{"formula": "rhombohedral CuIrS2", "sg": "No. 166", "xc": "DFT (r2SCAN)", "atomic volume [Å3/atom]": 18}
{"formula": "monoclinic WPt2Ni2", "sg": "No. 12", "xc": "mBEEF", "atomic volume [Å3/atom]": 13}
{"formula": "tetragonal ordered Ta0.2Nb0.8", "sg": "No. 87", "xc": "DFT (r2SCAN)", "atomic volume [Å3/atom]": 18}
{"formula": "CPb3", "sg": "Pmmn", "xc": "DFT (r2SCAN)", "atomic volume [Å3/atom]": 29}
{"formula": "trigonal Y6ZnGe2S14", "sg": "No. 143", "xc": "DFT (r2SCAN)", "atomic volume [Å3/atom]": 21}
{"formula": "monoclinic ordered Cs0.5K1.5MgSn", "sg": "No. 6", "xc": "DFT (r2SCAN)", "atomic volume [Å3/atom]": 42}
{"formula": "orthorhombic LaGa2Al", "sg": "No. 38", "xc": "DFT (r2SCAN)", "atomic volume [Å3/atom]": 22}
{"formula": "V2IBr5", "sg": "P1", "xc": "r2SCAN+U+rVV10", "atomic volume [Å3/atom]": 30}
{"formula": "trigonal PdPt2Sn6", "sg": "No. 164", "xc": "DFT (r2SCAN)", "atomic volume [Å3/atom]": 23}
{"formula": "SrCuAsF7", "sg": "P63mc", "xc": "DFT (r2SCAN)", "atomic volume [Å3/atom]": 16}
{"formula": "trigonal BaV2SbO8", "sg": "No. 147", "xc": "r2SCAN+U", "atomic volume [Å3/atom]": 15}
{"formula": "orthorhombic MnC6S", "sg": "No. 38", "xc": "r2SCAN+rVV10", "atomic volume [Å3/atom]": 13}
{"formula": "orthorhombic Hf4NbMoN6", "sg": "No. 38", "xc": "DFT (PBEsol)", "atomic volume [Å3/atom]": 11}
{"formula": "monoclinic MoAu2", "sg": "No. 15", "xc": "MACE-MPA-0 (machine-learned potential)", "atomic volume [Å3/atom]": 17}
{"formula": "orthorhombic SrRhGa2", "sg": "No. 63", "xc": "DFT (r2SCAN)", "atomic volume [Å3/atom]": 21}
{"formula": "hexagonal CaLa2Zn6", "sg": "No. 191", "case": "-0.75% uniaxial strain along [0001]", "xc": "DFT (r2SCAN)", "atomic volume [Å3/atom]": 22}
{"formula": "tetragonal InGaSn5", "sg": "No. 123", "xc": "DFT (r2SCAN)", "atomic volume [Å3/atom]": 27}
{"formula": "Hf2SbAs", "sg": "P63/mmc", "xc": "DFT (r2SCAN)", "atomic volume [Å3/atom]": 22}
{"formula": "orthorhombic Ta3Ru", "sg": "No. 71", "xc": "DFT (r2SCAN)", "atomic volume [Å3/atom]": 17}
{"formula": "monoclinic Ca2InO(OH)3", "sg": "No. 11", "xc": "DFT (r2SCAN)", "atomic volume [Å3/atom]": 13}
{"formula": "monoclinic NaSeS2", "sg": "No. 15", "xc": "r2SCAN+rVV10", "atomic volume [Å3/atom]": 24}
{"formula": "hexagonal Au2InGa2", "sg": "No. 194", "case": "+3% uniaxial strain along [0001]", "xc": "optB86b-vdW", "atomic volume [Å3/atom]": 21}
{"formula": "tetragonal W4Re", "sg": "No. 139", "xc": "DFT (PBEsol)", "atomic volume [Å3/atom]": 15}
{"formula": "InGaV2O6", "sg": "P2/c", "xc": "r2SCAN+U", "atomic volume [Å3/atom]": 11}